DFT results

According to r2SCAN + spin-orbit coupling, CsBe2MoF8 (R-3, #148) has a μ₀M_spin of 0.19 T.

At the r2SCAN level, Y2Co2In (Immm, #71) shows a N_4d(E_F) of Y in states/(eV·Y atom) of 0.58, a N_3d(E_F) of Co in states/(eV·Co atom) of 0.86, a N_5s(E_F) of In in states/(eV·In atom) of 0.038 and a N_5p(E_F) of In in states/(eV·In atom) of 0.51.

According to HSE06, F_i in ThNF (R-3m, #166) has an E(0/-) - E_VBM of 0.04 eV and an E_CBM - E(0/-) of 3.24 eV.

According to HSE06 + spin-orbit coupling, the junction between Al0.0625Ga0.9375As0.625P0.375 and Al0.5Ga0.5As0.5625P0.25Sb0.1875 grown on GaAs(001) has a CBO (Al0.5Ga0.5As0.5625P0.25Sb0.1875 − Al0.0625Ga0.9375As0.625P0.375) of 0.0402 eV, a VBO (Al0.0625Ga0.9375As0.625P0.375 − Al0.5Ga0.5As0.5625P0.25Sb0.1875) of -0.150 eV, a theoretical band gap E_g of Al0.0625Ga0.9375As0.625P0.375 of 1.69 eV and a theoretical band gap E_g of Al0.5Ga0.5As0.5625P0.25Sb0.1875 of 1.58 eV.

At the HSE06 level, C on O's site next to Li on Ga's site in β-Ga2O3 (C2/m) (remark: C_O–Li_Ga(-2) has rearranged away from the named sites) shows a M_tot (q = -2) of 0 μB.

According to r2SCAN, Co4Sn (R-3m, #166) has a highest magnetic moment on any atom of 1.98 μB, a magnetisation μ_0M of 1.30 T, an absolute DOS spin polarization at E_F of 68 % and a ferromagnetic stabilization energy relative to the lowest competing magnetic order of 46 meV per magnetic atom.

At the derived from AMSET without the carriers' screening of phonons (r2SCAN's bands fitted to HSE06's, with spin-orbit coupling), and from the phonons' Boltzmann equation (r2SCAN) level, CaMg5O6 (C2/m, #12) (temperature: 900, bands: hse06, carriers: electrons, doping: 19) shows a peak n-type ZT at 900 K with the lattice thermal conductivity scaled from 300 K of 0.0401.

At the r2SCAN+U and PBEsol+U level, ErCu3Fe4O12 (Im-3, #204) shows a static dielectric constant κ of 64.3.

At the r2SCAN level, Nb4O5 (Cmmm, #65) shows a bulk modulus B_0 of 229 GPa.

At the r2SCAN+rVV10 level, rock salt PbPo shows a vib. free energy (50 K) of 7 meV per atom, a vib. free energy (100 K) of -6 meV per atom, a vib. free energy (200 K) of -49 meV per atom, a vib. free energy (298 K) of -105 meV per atom, a vib. free energy (600 K) of -320 meV per atom and a vib. free energy (1000 K) of -665 meV per atom.

At the r2SCAN+rVV10 level, Ta4SnAs5 (Cm, #8) shows an energy above the convex hull of competing phases of 41 meV per atom and a Fermi-level density of states of 0.19 per eV per atom.

According to HSE06 + spin-orbit coupling, mobile electrons in α-ZnP2O6 (C2/c, #15) has a thermoelectric power (TEP) at 600 K with doping of 1e+18 per cubic centimetre of -486 uV/K, a thermoelectric power (TEP) at 600 K with doping of 1e+19 per cubic centimetre of -290 uV/K and a thermoelectric power (TEP) at 600 K with doping of 1e+20 per cubic centimetre of -118 uV/K.

At the r2SCAN level, Y2Si3 (Imm2, #44) shows a G of 46.1 GPa, an E of 117 GPa, a transverse contraction ratio of 0.26, a mass per unit volume of 4.05 g/cc, an incompressibility K of 81.0 GPa and a Ranganathan–Ostoja-Starzewski anisotropy index of 0.63.

According to HSE06 + spin-orbit coupling, mobile electrons in Bi2Te2O7 (C2/m, #12) has a thermoelectric power (TEP) at 300 K with doping of 1e+18 per cubic centimetre of -545 uV/K, a thermoelectric power (TEP) at 300 K with doping of 1e+19 per cubic centimetre of -352 uV/K, a thermoelectric power (TEP) at 300 K with doping of 1e+20 per cubic centimetre of -194 uV/K and a thermoelectric power (TEP) at 300 K with doping of 1e+21 per cubic centimetre of -91 uV/K.

At the HSE06 level, the (N_O–Zn_In) defect complex in bixbyite In2O3 shows a pairing energy (isolated defects minus complex) for N_O (q = +4) + Zn_In (q = 0) ⇌ (N_O–Zn_In) (q = +4) of 2.73 eV, a pairing energy (isolated defects minus complex) for N_O (q = +4) + Zn_In (q = -1) ⇌ (N_O–Zn_In) (q = +3) of 2.64 eV, a pairing energy (isolated defects minus complex) for N_O (q = +3) + Zn_In (q = -1) ⇌ (N_O–Zn_In) (q = +2) of 2.49 eV, a pairing energy (isolated defects minus complex) for N_O (q = +2) + Zn_In (q = -1) ⇌ (N_O–Zn_In) (q = +1) of 1.75 eV and a pairing energy (isolated defects minus complex) for N_O (q = 0) + Zn_In (q = -1) ⇌ (N_O–Zn_In) (q = -1) of 0.29 eV.

According to r2SCAN+rVV10 with HSE06 band edges, I_O in Rb2K2OI2 (I4/mmm, #139) (remark: further charges may be stable) has an E(+/0) - E_VBM of 2.30 eV and an E_CBM - E(+/0) of 0.14 eV.

At the r2SCAN+rVV10 shifted to the HSE06 gap level, C28H34CoN4O12 (P-1, #2) shows an index of refraction at 589 nm for light polarized 23° from the c-axis of 1.60, a n (λ = 589 nm, E at 10° to a) of 1.67 and a refractive index at 589 nm for light polarized at 37° to b of 1.87.

At the r2SCAN level, Mg3Ag4 (R-3) shows a N_4d(E_F) of Ag in states/(eV·Ag atom) of 0.026.

According to HSE06, Pd5BiAs (P4/mmm) has a theoretical E_gap of 0.00 eV.

At the r2SCAN+rVV10 level, LiSr4BiTe3 (P-3m1, #164) shows a volume of 34.5 Å³ per atom.

According to r2SCAN+rVV10 with HSE06 band edges, Cr_In in CdInPSe (R3m, #160) (remark: further charges may be stable) has a number of unpaired spins in charge state +1 of 2, a number of unpaired spins in charge state 0 of 3 and a number of unpaired spins in charge state -1 of 4.

According to r2SCAN+rVV10, SrPtSb (P-6m2, #187) has a strontium electric field gradient (V_zz) of -1.94 ×10²¹ V/m², an electric field gradient asymmetry η at the strontium nucleus of 0.00, a modulus of the strontium nuclear quadrupole coupling e²Qq/h of 14.3 MHz, a Sr NQR frequency ν_NQR (highest line) of 2.38 MHz, an antimony electric field gradient (V_zz) of -4.89 ×10²¹ V/m² and an electric field gradient asymmetry η at the antimony nucleus of 0.00.

At the PBEsol level, S_N (site 4 of 6) in TiVW4N6 (Pm, #6) (1 in every 12 substituted) shows a substitution energy E_sub of 2.63 eV.

At the PBEsol level, Pd7Al3 (C2/m) (-2.4% biaxial strain in the (010) plane, other dimensions held) shows a DOS near E_F (about ±0.2 eV) of 0.297 states/eV per atom, a strain energy per atom of 21.65 meV per atom and an avg. in-plane stress (+ = tension) of -10.89 GPa.

According to r2SCAN + spin-orbit coupling, mobile electrons in MgS (R3m, #160) has a peak thermoelectric power factor per relaxation time at 300 K of 2.2 ×10¹⁰ W/(m K² s), a peak thermoelectric power factor per relaxation time at 600 K of 6.1 ×10¹⁰ W/(m K² s) and a peak thermoelectric power factor per relaxation time at 900 K of 13 ×10¹⁰ W/(m K² s).

According to r2SCAN+D3(BJ), tungstenite (WS2) (P63/mmc, #194) (+2% [11-20] uniaxial strain) has a strain energy per atom of 5.052 meV per atom and a uniaxial stress (tension positive) of 4.495 GPa.

At the r2SCAN+rVV10 level, C9H11ClN2O (P-1, #2) shows a N 2p electron count per atom (filled states) of 3.6, a DOS-weighted average of E − E_VBM over occupied N 2p states of -6.84 eV, a Cl 3p electron count per atom (filled states) of 5.7 and a DOS-weighted average of E − E_VBM over occupied Cl 3p states of -1.37 eV.

At the r2SCAN level, Sc2RuPdGa4 (Amm2, #38) shows an unscreened Drude plasma energy of 3.95 eV, a lowest unscreened intraband plasma energy over electric-field directions of 3.26 eV, a lowest plasmon energy ħω_pl of 14.63 eV, a plasmonic FOM (−Re ε/Im ε) at 633 nm of 0.06, an α_s (opaque sample) of 42 % and a luminous transmittance of a 10 nm thick film of 29 %.

According to r2SCAN+rVV10, Sr2AgUS5 (Cmc21, #36) has an Ag 4d electron count per atom (filled states) of 9.8, a DOS-weighted average of E − E_VBM over occupied Ag 4d states of -3.47 eV, a U 6d electron count per atom (filled states) of 2.7, a U 5f electron count per atom (filled states) of 2.8, a DOS-weighted average of E − E_VBM over occupied U 5f states of -1.31 eV and a S 3p electron count per atom (filled states) of 4.8.

At the r2SCAN level, RhPd2Pt3 (P4/mmm) shows a volume of 14.9 Å³ per atom.

At the r2SCAN+rVV10 level, SnP2S6 (Cc) shows a volume of 24.3 Å³ per atom.

According to r2SCAN, neutral V_Zr in ZrZn3 (P63/mmc, #194) (calculated in a cell of 24 atoms) has a DOS near E_F (about ±0.4 eV) of 0.406 states/eV per atom.